Computed values

| crystal | space group | method | result |
|---|---|---|---|
| C1 Hf2 Se1 | R3m, rhombohedral | HSE06 | conventional cell volume (hexagonal axes) 189.0 Å³; number of formula units Z 3 |
| Ag2 Br9 Hg1 Rb3 | P-3m1, trigonal | r2SCAN+rVV10 | unit cell volume 468.8 Å³; number of formula units Z 1; volume per atom 31.25 Å³ |
| Cd2 Li1 Rh1 | Fm-3m, cubic | r2SCAN | volume of the unit cell (16 atoms) 264.5 Å³ |
| Fe1 Ni1 Pd2 | I4/mmm, tetragonal | EAM (force field) | cell volume V 106.0 Å³; number of atoms in the cell 8; volume per atom 13.25 Å³ |